First-principles data

| Crystal | Symmetry | Method | Result |
|---|---|---|---|
| SnPtTe4 | P-1 | r2SCAN+rVV10 | cell volume 174.4 Å³; number of atoms in the cell 6 |
| SrGaTaO5 (strontium gallium tantalum oxide) | C2/c | r²SCAN | volume of the unit cell 439.3 Å³; number of formula units Z 4 |
| Fe2MnGeO6 | R3 | r2SCAN+U | unit-cell volume (hexagonal axes) 308.1 Å³; number of formula units Z 3 |
| Cu3BiSe4 | Pmm2 | r²SCAN | cell volume V 187.5 Å³; number of formula units Z 1 |
| Mn2Cr3AlSe8 | R-3m | HSE | cell volume (hexagonal axes, Z = 3) 915.9 Å³ |
| LaZnAl2Sn | I4mm | PET-OMAD-S (machine-learned potential) | unit cell volume (10 atoms) 213.7 Å³ |
| Nb4BeC2 (niobium beryllium carbide) | Cmcm | r²SCAN | volume of the conventional unit cell 367.6 Å³; number of formula units Z 4; volume per atom 13.13 Å³ |
| Y3RuSb6 (yttrium ruthenium antimonide) | Pmmn | r2SCAN+rVV10 | volume of the conventional unit cell 521.2 Å³; number of formula units Z 2 |
| IrCo3Si4 (iridium cobalt silicide) | R3 | MACE-MPA-0 (machine-learned potential) | unit cell volume (hexagonal axes) 275.2 Å³; number of atoms in the cell 24 |
| Zn3Cd3STe5 | Cm | Stillinger-Weber (force field) | unit cell volume 705.3 Å³; number of formula units Z 2 |
| CuAlS2 (copper aluminum sulfide) | P63/mmc | MACE-MPA-0+D3(BJ) (machine-learned potential) | cell volume V 143.9 Å³; number of formula units Z 2 |
| Al2InGa3P6 | Cm | GGA-PBEsol | volume of the conventional unit cell (24 atoms) 510.2 Å³ |